| Formula | Space group | Method | Result |
|---|---|---|---|
| CaCoN | P4$_{2}$/mmc | r2SCAN | unit cell volume 89.34 Å³; number of formula units Z 2 |
| RbKSe6 | C2/m | LDA | cell volume (16 atoms) 448.8 Å³; volume per atom 28.05 Å³ |
| zinc-blende indium antimonide | - | SCAN | volume of the unit cell 278.0 Å³; number of formula units Z 4 |
| zinc oxide (ZnO) | P4/nmm | r2SCAN+rVV10 | unit cell volume 44.16 Å³; number of atoms in the cell 4 |